First-principles data

Ti10CuSn6 (P-31m) by r2SCAN => 3d-projected local density of states at the Fermi level per eV per titanium atom 1.03, 3d-projected local density of states at the Fermi level per eV per copper atom 0.11, 5s-projected local density of states at the Fermi level per eV per tin atom 0.006, 5p-projected local density of states at the Fermi level per eV per tin atom 0.079